According to HSE06, HBO2 in P212121 has a theoretical energy band gap of 8.82 eV.
According to PBE, trigonal As2Mg2Sr in P-3m1 (constrained to the SrCd2As2 lattice) has a theoretical energy band gap of 1.30 eV.
At the an optimally tuned hybrid with spin-orbit coupling level, Tl2HgO2 in C2/m shows a theoretical energy band gap of 1.77 eV.
According to HSE06, rhombohedral CsF5Rb4 in R-3m has a theoretical energy band gap of 7.65 eV.
At the rev-vdW-DF2 level, a two-dimensional crystal of rhombohedral ReSTe in R3m (4L) shows a theoretical energy band gap of 0.00 eV.
At the rSCAN level, cubic Be4SeTe3 in P-43m shows a theoretical energy band gap of 2.33 eV.
At the r2SCAN+rVV10 level, tetragonal PbSe3 in I4/mcm shows a theoretical energy band gap of 0.00 eV.
At the HSE06 level, orthorhombic ClMg2NaSe2 in Cmc21 shows a theoretical energy band gap of 3.52 eV.